First-principles data

At the rev-vdW-DF2 level, SnGe₇S₂Se₆ (Pm) shows a volume of the unit cell of 374.4 Å³, a number of formula units Z of 1 and a volume per atom of 23.40 Å³.
At the DFT (r2SCAN) level, BeSiN2 (Pmc21) shows a volume of the unit cell of 66.40 Å³ and a number of formula units Z of 2.
According to DFT (r2SCAN), MoRuAs2 (P21/m) has a volume of the unit cell of 126.6 Å³, a number of atoms in the cell of 8 and a volume per atom of 15.83 Å³.
At the r²SCAN+rVV10 level, Sn₅GeCl₁₂ (C2/m) shows a volume of the unit cell of 1032 Å³ and a number of atoms in the cell of 36.